DFT-r2SCAN gives Nb₃MoMn₂ [#123] a max. atomic-sphere spin moment ms of 2.57 μ_B.